Task: estimate the r2SCAN+rVV10 and r2SCAN result for tetragonal silicon ditelluride (space group #122).
Answer: dimensionless Fröhlich coupling strength for electrons 0.371, polaron binding energy E_pol (electron) 9.3 meV, electron polaron effective mass 0.44 mₑ, hole Fröhlich coupling constant 0.381, binding energy E_pol of a hole polaron 9.6 meV and hole effective mass including the polaron correction 0.45 mₑ

Q: What does r²SCAN give for Ir2AuB2 (space group I4/mmm)?
A: The plasma energy is 4.93 eV, the RMS Fermi velocity is 6.68 ×10⁵ m/s, the ρλ is 14.4 ×10⁻¹⁶ Ω m², the ħω_p,min is 1.40 eV, the largest principal plasma frequency is 5.96 eV and the electrical resistivity times electron mean free path (ρ·λ) for transport along the best axis is 9.88 ×10⁻¹⁶ Ω m².

Q: What does HSE06+SOC give for monoclinic Ni1 P2 Se6 (space group #5)?
A: The undoped electrical conductivity over relaxation time along the best-conducting direction at 300 K is 7.6e-05 ×10¹⁸ per Ω m s, the undoped electrical conductivity over relaxation time along the best-conducting direction at 600 K is 0.048 ×10¹⁸ per Ω m s, the undoped electrical conductivity over relaxation time along the best-conducting direction at 900 K is 0.48 ×10¹⁸ per Ω m s, the σ_2/τ (undoped, 300 K) is 5.2e-05 ×10¹⁸ per Ω m s, the σ_2/τ (undoped, 600 K) is 0.034 ×10¹⁸ per Ω m s and the σ_2/τ (undoped, 900 K) is 0.38 ×10¹⁸ per Ω m s.

Task: estimate the r2SCAN+rVV10 result for monoclinic Br6 K2 Pu1 (space group #12).
Answer: mean atomic volume 34.0 Å³ per atom

Task: estimate the r2SCAN+rVV10 result for Y5SbSe4 (space group Immm).
Answer: 400–700 nm absorption cross section per volume of a sphere in water in the small-particle limit 28 μm²/μm³ and 700–1350 nm absorption cross section per volume of a sphere in water in the small-particle limit 17 μm²/μm³

Task: estimate the HSE06 result for Cr on Ga's site in monoclinic GaAlO3 (space group C2/m).
Answer: (+/2+) defect level above the top of the valence band 0.50 eV, (+/2+) defect level below the bottom of the conduction band 4.69 eV, (0/+) defect level above the top of the valence band 2.44 eV, (0/+) defect level below the bottom of the conduction band 2.75 eV, (−/0) defect level above the top of the valence band 4.29 eV and (−/0) defect level below the bottom of the conduction band 0.89 eV

Task: estimate the r2SCAN+rVV10 with HSE06 band edges result for an O antisite on the Te site (OTe) in tetragonal O1 Te1 Zr1 (space group #129) (in the growth limit that most favours this defect).
Answer: defect formation enthalpy with the Fermi energy at midgap 1.89 eV

Q: What does r²SCAN give for orthorhombic O7 Re1 Tb3 (space group #38) (300 K)?
A: The κ_L along a is 3.4 W/m·K, the lattice thermal conductivity κ_l in the b direction is 2.9 W/m·K and the κ_L,c is 2.8 W/m·K.

Task: estimate the HSE06 result for a pair made of a Mg dopant on a Ga site and a Ga vacancy defect (MgGa–VGa) in zinc-blende gallium(III) phosphide (remark: Mg_Ga–v_Ga can rearrange into a lower defect; v_Ga can rearrange into a lower defect).
Answer: binding energy for Mg_Ga⁻ + Vac_Ga⁻ -> (Mg_Ga-Vac_Ga)²⁻ (> 0 is attractive) 0.26 eV, binding energy for Mg_Ga⁻ + Vac_Ga²⁻ -> (Mg_Ga-Vac_Ga)³⁻ (> 0 is attractive) -0.35 eV and binding energy for Mg_Ga⁻ + Vac_Ga³⁻ -> (Mg_Ga-Vac_Ga)⁴⁻ (> 0 is attractive) -0.94 eV

Task: estimate the r²SCAN result for Cs2KFe(CN)6 (space group P21/c).
Answer: shear modulus of elasticity 5.4 GPa, Young's modulus (Y) 14.6 GPa, Poisson ratio (ν) 0.36, mass per unit volume 2.47 g/cm3, inverse volume compressibility 16.6 GPa and universal anisotropy factor A_U 0.91

Task: estimate the vdW-DF2 result for tetragonal Bi9 La2 Sr1 (space group #123).
Answer: density of electronic states g(E) within roughly 0.4 eV on either side of the Fermi level 0.574 states/eV per atom

Task: estimate the r²SCAN result for monoclinic Ag12 Al2 Mg5 (space group #12).
Answer: plasma energy 5.24 eV, RMS Fermi velocity 8.30 ×10⁵ m/s, ρλ 15.7 ×10⁻¹⁶ Ω m², ħω_p,min 4.83 eV, largest principal plasma frequency 5.74 eV and electrical resistivity times electron mean free path (ρ·λ) for transport along the best axis 13.4 ×10⁻¹⁶ Ω m²